Q: What does r2SCAN+rVV10 with HSE06 band edges give for a cubic NbN(100) contact to orthorhombic BaSiN2(010) (remark: this method failed a lab check: a barrier's change between two metals on one substrate)?
A: The n-type Schottky barrier height is 3.58 eV and the p-type Schottky barrier height is 0.556 eV.

Q: What does OFR2 give for the V-Pd compound V4Pd (space group I4/mmm, no. 139)?
A: The near-Fermi-level density of states (DOS, window half-width ≈ 0.2 eV) is 1.181 states/eV per atom.

Q: What does r2SCAN+rVV10 give for Ba2YInSe5 (space group Cmc21)?
A: The centroid of the Ba-projected phonon DOS is 86 1/cm, the centroid of the Y-projected phonon DOS is 140 1/cm, the centroid of the In-projected phonon DOS is 122 1/cm and the centroid of the Se-projected phonon DOS is 130 1/cm.

Task: estimate the r2SCAN+rVV10 result for the (001) face of cesium magnesium titanium telluride Cs2MgTiTe4 (space group C2/c, no. 15).
Answer: surface formation energy 0.23 J/m2

Q: What does r2SCAN give for AlB3N4 (space group P-4m2)?
A: The unit-cell edge length a is 2.671 Å, the length of lattice vector c is 7.766 Å, the ρ is 3.461 g/cm³, the average nearest-neighbor distance ⟨d_NN⟩ is 1.626 Å, the shortest Al nearest-neighbour distance is 1.813 Å and the longest Al–X distance (X = first-shell neighbor) is 1.813 Å.

Task: estimate the r2SCAN + SOC result for HfCrIn5 (space group P4/mmm).
Answer: magnetocrystalline anisotropy coefficient -0.27 MJ/m³ and MAE -0.26 meV per magnetic atom

Q: What does r2SCAN+U give for Mn5(SO3)2(SO4)(OH)4·2H2O (space group P2_1/m, no. 11)?
A: The θ_CW is -52 K.

Q: What does HSE06 give for the potassium mercury palladium chloride KHgPdCl6 (space group C2, no. 5)?
A: The computed E_g^dir is 2.12 eV.

Q: What does r2SCAN with HSE06 band edges give for a Ta self-interstitial in strontium tantalum nitride Sr2TaN3 (space group C2/c, no. 15) (at the chemical potential limit most favorable to the defect)?
A: The formation energy in the +5 charge state with the Fermi level at the valence band maximum is -4.82 eV, the formation energy in the +4 charge state with the Fermi level at the valence band maximum is -3.16 eV, the formation energy in the +3 charge state with the Fermi level at the valence band maximum is -2.42 eV, the formation energy in the +2 charge state with the Fermi level at the valence band maximum is -0.51 eV, the formation energy in the +1 charge state with the Fermi level at the valence band maximum is 1.44 eV and the formation energy in the 0 charge state with the Fermi level at the valence band maximum is 3.83 eV.

Task: estimate the HSE06 result for Ca3SeO6 (space group P21/c).
Answer: computed electronic band gap 4.81 eV

Task: estimate the r2SCAN result for CsRhTeO6 (space group P312, no. 149).
Answer: θ_CW -18 K

Task: estimate the r2SCAN result for the Hf-Nb-Fe compound Hf5NbFe4 (space group P4/mmm, no. 123).
Answer: net spin moment 0.00 μ_B/atom